We ran r2SCAN on AgZnAl [P21/m] and found that its unit cell volume is 94.08 Å³ and its number of formula units Z is 2. When Ti4Mo2Zn3C3 [C2/c] is calculated with r2SCAN, the unit cell volume is 645.1 Å³ and the number of formula units Z is 4. When Zr2ZnC [Cmcm] is calculated with r2SCAN, the unit cell volume (16 atoms) is 261.6 Å³. We ran PBE on AgSiF6 [P-1] and found that its unit cell volume (8 atoms) is 107.6 Å³ and its volume per atom is 13.45 Å³. When Mg2Zn [I4/mmm] is calculated with PET-OMAD-S (machine-learned potential), the unit cell volume (6 atoms) is 114.1 Å³ and the volume per atom is 19.01 Å³. We ran PBEsol on TiCu2 [P6/mmm] and found that its unit cell volume (Z = 1) is 38.29 Å³. We ran SG4 on Ag5Sn [P-62m] and found that its unit cell volume is 105.4 Å³ and its number of atoms in the cell is 6. When YbMg5Pd [Cmcm] is calculated with PBEsol, the unit cell volume (28 atoms) is 614.6 Å³. We ran r2SCAN+D4 on GeHCl3 [Pnma] and found that its unit cell volume is 495.0 Å³, its number of atoms in the cell is 20 and its volume per atom is 24.75 Å³. When Cs3Ba2Be3F13 [P63/m] is calculated with r2SCAN, the unit cell volume is 724.1 Å³ and the number of formula units Z is 2. We ran r2SCAN on YV6W [P21/m] and found that its unit cell volume (Z = 6) is 796.8 Å³ and its volume per atom is 16.60 Å³. We ran PBE on K3Co2Cl7 [I4/mmm] and found that its unit cell volume (24 atoms) is 601.8 Å³.